DFT results

| Compound | Symmetry | Case | Theory | Remark | Result | expt. |
|---|---|---|---|---|---|---|
| Pd4LaSi2 | P42/mnm, tetragonal | - | DFT (r2SCAN) | - | optical reflectivity R at 450 nm 52 %; optical reflectivity R at 550 nm 53 %; optical reflectivity R at 633 nm 54 %; optical reflectivity R at 650 nm 55 % | - |
| GaZnSrBa | R3m, rhombohedral | - | r2SCAN+rVV10 | - | 11 component of the elastic stiffness tensor in Voigt notation 44.9 GPa; 12 component of the elastic stiffness tensor in Voigt notation 6.3 GPa; 13 component of the elastic stiffness tensor in Voigt notation 9.5 GPa; 33 component of the elastic stiffness tensor in Voigt notation 25.9 GPa; 44 component of the elastic stiffness tensor in Voigt notation 5.7 GPa; 14 component of the elastic stiffness tensor in Voigt notation 3.0 GPa | - |
| Fm-3m Fe3Al(100) contact on Pm-3m BaZrO3(100) | - | - | r2SCAN+rVV10 with HSE06 band edges | this method failed a lab check: a barrier's change between two metals on one substrate | n-SBH 1.41 eV; p-SBH 3.27 eV | - |
| Cu3Pt2La(001) surface | Cmmm, orthorhombic | Pt2Cu-terminated, with LaCu2 beneath and, on the other side, LaCu2-terminated, with Pt2Cu beneath | DFT (r2SCAN) | - | average surface energy 1.63 J/m²; tensile surface stress averaged over both faces and all in-plane directions 1.5 N/m | - |
| Zr2CuGe4 | Cmcm | - | DFT (r2SCAN) | - | pressure coefficient of the highest-frequency mode 3.9 cm-1/GPa; mode gamma of the highest-energy phonon 1.81; min. Grüneisen γ (modes ≥ 50 cm-1) 1.34; B 121 GPa | - |
| Li2Hg | P6222 | (10-12) surface | DFT (r2SCAN) | - | work function 2.94 eV | - |
| Sr2HfZrO6 | Fm-3m | holes | HSE06 + spin-orbit coupling | - | thermoelectric power at 600 K and a carrier density of 1e+18 cm⁻³ 805 μV K⁻¹; thermoelectric power at 600 K and a carrier density of 1e+19 cm⁻³ 607 μV K⁻¹; thermoelectric power at 600 K and a carrier density of 1e+20 cm⁻³ 409 μV K⁻¹; thermoelectric power at 600 K and a carrier density of 1e+21 cm⁻³ 215 μV K⁻¹ | - |
| InRh4La | F-43m, cubic | - | DFT (r2SCAN) | - | density of states at the Fermi energy 1.13 per eV per atom | - |
| BiTe2Br4 | P-1, triclinic | - | r2SCAN+rVV10 | - | zz component of the Bi electric-field-gradient tensor in its principal axis system -16.8 ×10²¹ V/m²; quadrupole asymmetry parameter for bismuth 0.21; Bi quadrupolar coupling magnitude 172 MHz; highest NQR transition frequency for Bi 28.5 MHz | - |
| amorphous La2Sr2O5 on 4H-SiC | - | - | DFT (r2SCAN) | a learned potential made the glass | insulator mass density ρ 4.973 g/cc; high-frequency dielectric constant of the insulator 3.597 | - |
| 15R-ZnS | R3m, rhombohedral | +3.6% [11-20] uniaxial strain, lateral dimensions fixed | hybrid DFT (HSE06) | - | calculated bandgap energy 3.23 eV | unstrained ZnS (sphalerite, F-43m): band gap = 3.6 eV (at Γ) |
| Y5Ag2Si2 | Cmce | - | DFT (r2SCAN) | - | bare plasma frequency ωpl 2.23 eV; root mean square (RMS) electron velocity on the Fermi surface 2.57 ×10⁵ m/s; product of resistivity and mean free path 28.0 ×10⁻¹⁶ Ω m²; lowest Drude plasma frequency 1.47 eV; Drude plasma energy (maximum over directions) 2.72 eV; ρλ along the most favorable axis 19.8 ×10⁻¹⁶ Ω m² | - |
| Fe4Mn3(100) surface | I4mm, tetragonal | 3.7 Å slab | MEAM (force field) | - | surface energy 2.00 J/m² | - |
| NbTiCN | P4/mmm, tetragonal | - | PBEsol+DMFT | - | long-time d-shell moment in the paramagnet (maximum over sites) 0.096 μB; largest equal-time local magnetic moment of any d shell 1.627 μB; mass enhancement m*/m 1.129 | - |
| NiPS3 | R-3, rhombohedral | T/K = 300 | r2SCAN+rVV10 | - | κL along a in a single 100 nm grain 7.6 W/(m K); κL ∥ b (within one 100 nm grain) 7.6 W/(m K); lattice thermal conductivity along the c axis within a single 100 nm grain 0.88 W/(m K) | - |
| TcPbO4Br | C2/m, monoclinic | - | r2SCAN+rVV10 | - | electron effective mass along [10−1] 1.5 m_0; effective electron mass in the b direction 4.4 m_0; me* at 24° from [101] 8.3 m_0 | - |
| non-crystalline indium-gallium-oxygen (20 at.% In, 20 at.% Ga and 60 at.% O) | - | - | r2SCAN+rVV10 | a learned potential made the glass; this method failed its lab check; its conductivities tend to be low | harmonic Allen-Feldman heat conductivity at room temperature 0.778 W/(m K); Dth at room temperature 0.310 mm²/s | - |
| MgBaP2O7 | P21/c, monoclinic | - | DFT (r2SCAN) | - | largest phonon frequency in the Brillouin zone 1226 cm-1; highest Γ-point LO phonon wavenumber 1226 cm-1; phonon band center 481 cm-1; θD (from mean phonon frequency) 922 K; max. phononic bandgap width 168 cm-1; zero-point vibrational energy 89.4 meV atom⁻¹ | - |
| CdAt2 | P-3m1, trigonal | - | r2SCAN+rVV10 | - | number of electrons in occupied 4d states per Cd atom 10; Cd 4d-band center vs. VBM (occupied states) -8.08 eV; number of electrons in occupied 6p states per At atom 5.5; At 6p-band center vs. VBM (occupied states) -1.57 eV | - |
| C11H20N2O3 | P1, triclinic | - | hybrid DFT (HSE06) | - | calculated bandgap energy 6.37 eV | - |
| Fe2S3 | P-31c | - | PET-OMat-S (machine-learned potential) | - | softest optical mode frequency at q = 0 (negative if unstable) 29.00 cm-1 | - |
| Al4NiPtIr2 | P4mm, tetragonal | Zn incorporated on the Ir sublattice (8-fold site), 1/8 substitution | DFT (PBEsol) | - | ΔE_sub 2.05 eV | - |
| Ti4Cr2La9N18 | C2/m, monoclinic | - | DFT (r2SCAN) | - | average volume per atom 14.3 Å3/atom | - |
| RuSrBa2O6 | I4/m, tetragonal | -1.5% equibiaxial strain in (001) | DFT (PBEsol) | not the ground state | softest optical mode frequency at q = 0 (negative if unstable) 65.99 cm-1 | - |
| Ba3SiCl2(100) surface | Immm, orthorhombic | 9.4 Å slab | DFT (PBEsol) | - | work function 2.21 eV | - |
| PbCrPuO6 | P-31c | - | r2SCAN shifted to the HSE06 gap | - | calculated blueshift of the absorption onset from the bandgap 0.05 eV; E_onset (direct absorption, α = 10/μm) 1.85 eV; direct contribution to the absorption coefficient at 589 nm 35 per μm; ideal PCE at 0.5 μm absorber thickness (direct transitions only) 26.6 % | - |
| Rb3B12H12I | R-3m, rhombohedral | - | DFT (r2SCAN) | - | average partial charge on rubidium by Bader partitioning 0.87 e; average partial charge on boron by Bader partitioning 0.50 e; average partial charge on hydrogen by Bader partitioning -0.66 e; average partial charge on iodine by Bader partitioning -0.78 e | - |
| PtNi | Cmcm, orthorhombic | - | DFT (r2SCAN) | - | 3d-projected local density of states at the Fermi level per eV per nickel atom 1.29; 5d-projected local density of states at the Fermi level per eV per platinum atom 0.51 | - |
| Y4C7 | P21/c, monoclinic | N incorporated on the C sublattice, Wyck. 4e, frac. coords 0.21 0.12 0.95, defect's lowest-energy growth limit | r2SCAN with HSE06 band edges | - | energy of defect formation with the Fermi level at the gap centre -0.49 eV | - |
| SnFeMgLaO6 | Pc, monoclinic | - | r2SCAN+U | - | total magnetic moment per atom 0.00 μB per atom | - |
| P-3m1 MgBr2(0001) on top of P63/mmc WS2(0001) | - | - | r2SCAN+rVV10 | - | ideal work of separation 0.238 J/m²; shortest nearest-neighbor distance across the interface 3.54 Å; interfacial dipole energy -0.119 eV | - |
| Zn2RhMg3Y3 | P-62m, hexagonal | - | DFT (r2SCAN) | - | average partial charge on yttrium by Bader partitioning 1.51 e; average partial charge on magnesium by Bader partitioning 1.31 e; average partial charge on rhodium by Bader partitioning -3.75 e; average partial charge on zinc by Bader partitioning -2.35 e | - |